| crystal | functional | remark | result |
|---|---|---|---|
| cubic calcium fluoride (111)/monoclinic Gd3BiO3(20-1), lattice match 2 | r2SCAN+rVV10 | - | work of separation 1.22 J/m²; shortest distance across 2.28 Å; interface dipole -2.89 eV |
| orthorhombic RbO(001)/orthorhombic palladium diselenide (001) | r2SCAN+rVV10 | - | work of separation 0.53 J/m²; shortest distance across 3.46 Å; interface dipole -3.37 eV |
| hexagonal LaGa2(0001)/trigonal hafnium disulfide (0001) | r2SCAN+rVV10 | this method failed a lab check: work of separation | work of separation 1.99 J/m² |
| cubic barium zirconate (100)/hexagonal InGaO3(11-20) | r2SCAN+rVV10 | - | work of separation 1.90 J/m²; shortest distance across 2.08 Å; interface dipole -2.97 eV |
| Pm-3m ZrRh3(100) on Pca21 Bi2MoO6(110) | r2SCAN+rVV10 | this method failed a lab check: work of separation | work of separation 1.96 J/m² |
| I41/amd Mo2N(001) on Fm-3m Ca(100) | r2SCAN+rVV10 | - | work of separation 1.83 J/m²; shortest distance across 2.41 Å; contact potential 0.795 eV |
| Fmmm Rb2P3(011) on I4/mmm K2HgO2(001) | r2SCAN+rVV10 | - | work of separation 0.28 J/m²; shortest distance across 2.55 Å; interface dipole 0.03 eV |
| tetragonal CuBSe2(101)/cubic SiGe(110) | r2SCAN+rVV10 | - | work of separation 1.34 J/m²; shortest distance across 2.22 Å; interface dipole -0.445 eV |